| Formula | Space group | Case | Theory | Result |
|---|---|---|---|---|
| HfSnO₄ | #13 | temperature: 300 | DFT-r2SCAN | lattice thermal conductivity along the most conductive direction at 300 K (BTE, r2SCAN) 18.12 W/m-K; Tr(κL)/3 of the isotopically pure material at 300 K (BTE, r2SCAN functional) 16.01 W/m-K; 4ph scattering rate Γ_4ph normalised by the total rate for heat-carrying modes at 300 K (BTE with r2SCAN force constants) 2.7 %; thermal-conductivity-weighted median phonon mean free path at 300 K from r2SCAN BTE calculations 74.3 nm; BTE-calculated LTC along the a axis at 300 K using r2SCAN 16.76 W/m-K; component of the lattice thermal conductivity tensor along b at 300 K (DFT-r2SCAN, BTE) 12.79 W/m-K |
| MgInAlS₄ | #82 | - | r2SCAN+rVV10 | lattice thermal conductivity along the most conductive direction at 300 K (BTE, r2SCAN) 8.80 W/m-K |
| stannite Cu₂HgSiTe₄ | #121 | temperature: 300 | DFT-r2SCAN | lattice thermal conductivity along the most conductive direction at 300 K (BTE, r2SCAN) 2.69 W/m-K; Tr(κL)/3 of the isotopically pure material at 300 K (BTE, r2SCAN functional) 2.53 W/m-K; 4ph scattering rate Γ_4ph normalised by the total rate for heat-carrying modes at 300 K (BTE with r2SCAN force constants) 20.2 %; thermal-conductivity-weighted median phonon mean free path at 300 K from r2SCAN BTE calculations 122.0 nm; BTE-calculated LTC along the a axis at 300 K using r2SCAN 2.69 W/m-K; component of the lattice thermal conductivity tensor along b at 300 K (DFT-r2SCAN, BTE) 2.69 W/m-K |
| Cu₃Au₃Ta₂Te₈ | #160 | temperature: 300 | DFT-r2SCAN | lattice thermal conductivity along the most conductive direction at 300 K (BTE, r2SCAN) 1.84 W/m-K; Tr(κL)/3 of the isotopically pure material at 300 K (BTE, r2SCAN functional) 1.84 W/m-K; 4ph scattering rate Γ_4ph normalised by the total rate for heat-carrying modes at 300 K (BTE with r2SCAN force constants) 10.5 %; thermal-conductivity-weighted median phonon mean free path at 300 K from r2SCAN BTE calculations 95.4 nm; BTE-calculated LTC along the a axis at 300 K using r2SCAN 1.84 W/m-K; component of the lattice thermal conductivity tensor along b at 300 K (DFT-r2SCAN, BTE) 1.84 W/m-K |
| ordered BeGe₀.₅Si₀.₅N₂ | #26 | - | DFT-r2SCAN | lattice thermal conductivity along the most conductive direction at 300 K (BTE, r2SCAN) 149.75 W/m-K |
| AcAs | #225 | - | DFT-r2SCAN | lattice thermal conductivity along the most conductive direction at 300 K (BTE, r2SCAN) 10.10 W/m-K; relative increase in r²SCAN κ_lat at T = 300 K on removing phonon-isotope scattering 0 % |
| Sr₃LuBi₃ | #161 | - | r2SCAN+rVV10 | lattice thermal conductivity along the most conductive direction at 300 K (BTE, r2SCAN) 1.25 W/m-K |
| CsNdS₂ | #194 | - | r2SCAN+rVV10 | lattice thermal conductivity along the most conductive direction at 300 K (BTE, r2SCAN) 4.05 W/m-K |
| ordered ZnSe₀.₅S₀.₅ | #115 | - | DFT-r2SCAN | lattice thermal conductivity along the most conductive direction at 300 K (BTE, r2SCAN) 19.94 W/m-K |
| ZrSnO4 | Pca21 | - | DFT-r2SCAN | lattice thermal conductivity along the most conductive direction at 300 K (BTE, r2SCAN) 10.30 W/m-K |
| Mg₂Ge₃O₈ | #212 | temperature: 300 | DFT-r2SCAN | lattice thermal conductivity along the most conductive direction at 300 K (BTE, r2SCAN) 12.23 W/m-K; Tr(κL)/3 of the isotopically pure material at 300 K (BTE, r2SCAN functional) 12.37 W/m-K; 4ph scattering rate Γ_4ph normalised by the total rate for heat-carrying modes at 300 K (BTE with r2SCAN force constants) 2.4 %; thermal-conductivity-weighted median phonon mean free path at 300 K from r2SCAN BTE calculations 143.6 nm; BTE-calculated LTC along the a axis at 300 K using r2SCAN 12.23 W/m-K; component of the lattice thermal conductivity tensor along b at 300 K (DFT-r2SCAN, BTE) 12.23 W/m-K |
| ZnAlAsSe | #160 | - | DFT-r2SCAN | lattice thermal conductivity along the most conductive direction at 300 K (BTE, r2SCAN) 19.25 W/m-K |
| β-Y₂Si₂O₇ | - | - | DFT-r2SCAN | lattice thermal conductivity along the most conductive direction at 300 K (BTE, r2SCAN) 10.12 W/m-K |
| FeTiTe | #216 | - | DFT-r2SCAN | lattice thermal conductivity along the most conductive direction at 300 K (BTE, r2SCAN) 24.16 W/m-K |
| ZnBe₂S₃ | #44 | temperature: 300 | DFT-r2SCAN | lattice thermal conductivity along the most conductive direction at 300 K (BTE, r2SCAN) 35.29 W/m-K; Tr(κL)/3 of the isotopically pure material at 300 K (BTE, r2SCAN functional) 30.60 W/m-K; 4ph scattering rate Γ_4ph normalised by the total rate for heat-carrying modes at 300 K (BTE with r2SCAN force constants) 5.2 %; thermal-conductivity-weighted median phonon mean free path at 300 K from r2SCAN BTE calculations 332.2 nm; BTE-calculated LTC along the a axis at 300 K using r2SCAN 35.29 W/m-K; component of the lattice thermal conductivity tensor along b at 300 K (DFT-r2SCAN, BTE) 25.88 W/m-K |